DFT results

WRuO₄ [Cmmm, no. 65] / DFT-PBEsol / unit cell volume (12 atoms) 128.8 Å³ / volume per atom 10.73 Å³
La₂CuPdO₆ [P2₁/c, no. 14] / DFT (r2SCAN) / unit cell volume (20 atoms) 246.2 Å³ / volume per atom 12.31 Å³
HfZrS₄ [P4̄m2, no. 115] / DFT-PBE / unit cell volume 123.8 Å³ / number of atoms in the cell 6
Fe2Co5AlB2 [P4/mbm] / DFT (r2SCAN) / unit cell volume 200.0 Å³ / number of formula units Z 2 / volume per atom 10.00 Å³
Cs₂CaCdBr₆ [Fm3̄m, no. 225] / PET-MAD-S 1.6 (machine-learned potential) / unit cell volume (40 atoms) 1420 Å³ / volume per atom 35.50 Å³
Pb₇Sn₂ [P3̄1m, no. 162] / optB86b-vdW / unit cell volume (Z = 1) 270.0 Å³
Be₂CoO₃F [R3̄c, no. 167] / PBE+U / unit cell volume (hexagonal axes, Z = 6) 522.5 Å³
Ca₂FeCrO₅ [Pmc2₁, no. 26] / r²SCAN+U / unit cell volume (18 atoms) 222.7 Å³
Cd₃HgSe₄ [Pm, no. 6] / DFT-PBEsol / unit cell volume 226.2 Å³ / number of formula units Z 1 / volume per atom 28.28 Å³
Pb₂TiZrO₆ [P4/mmm, no. 123] / DFT-PBE / unit cell volume 135.2 Å³ / number of formula units Z 1 / volume per atom 13.52 Å³
BaSn₃O₄ [P6̄2c, no. 190] / r²SCAN+D3(BJ)-ATM / unit cell volume (16 atoms) 306.5 Å³
CsCl-type VRu / vdW-DF-cx / unit cell volume (2 atoms) 26.56 Å³ / volume per atom 13.28 Å³
Sc₂Au₂CuZnAl₂ [P4̄m2, no. 115] / hybrid DFT (HSE06) / unit cell volume (Z = 1) 133.2 Å³
BaNiZn [P-6m2] / PET-OMat-S (machine-learned potential) / unit cell volume (3 atoms) 75.26 Å³ / volume per atom 25.09 Å³
Ra₂BiTaO₆ [Fm3̄m, no. 225] / hybrid DFT (HSE06) / unit cell volume 649.2 Å³ / number of formula units Z 4
BiVO₄ [P6₄22, no. 181] / DFT-PBE / unit cell volume (18 atoms) 313.6 Å³
TiMnGe2 [Pbam] / DFT (r2SCAN) / unit cell volume 710.9 Å³ / number of formula units Z 12
LiF [Fm3̄m, no. 225] / PBE+D3 / unit cell volume (8 atoms) 63.70 Å³
GeTe₂ [I4̄2d, no. 122] / PET-MAD-S 1.6 (machine-learned potential) (remark: doubtful: it relaxed to a cell whose proportions differ from the given one's by over 8%) / unit cell volume (12 atoms) 421.3 Å³ / volume per atom 35.11 Å³
TaWMo₂C₄ [Pmm2, no. 25] / DFT-PBEsol / unit cell volume (8 atoms) 83.70 Å³
YbSbO₄ [P1̄, no. 2] / DFT (r2SCAN) / unit cell volume (Z = 4) 292.1 Å³
Cu₃Sn [P6₃/mmc, no. 194] / DFT-PBEsol / unit cell volume (8 atoms) 110.8 Å³ / volume per atom 13.85 Å³
CaCuO₂ [Cmmm, no. 65] / SevenNet-l3i5 (machine-learned potential) / unit cell volume (Z = 4) 193.4 Å³ / volume per atom 12.09 Å³
CdHgZn2Te4 [P-42m] / PBE0 / unit cell volume 255.6 Å³ / number of formula units Z 1 / volume per atom 31.96 Å³